Computed values

Crystal  Space group  Theory  Result
BaCaHf2O6  Fm-3m  HSE06 hybrid DFT  unit-cell volume 564.2 Å³; number of atoms in the cell 40
InVO4  P-1, No. 2  r2SCAN+rVV10  unit-cell volume 519.1 Å³; number of atoms in the cell 36
SrInP  Pnma  r2SCAN meta-GGA  conventional cell volume (12 atoms) 332.9 Å³
K2Hg3Sn2S8  Aea2  optB88-vdW  unit-cell volume (Z = 4) 1669 Å³; volume per atom 27.82 Å³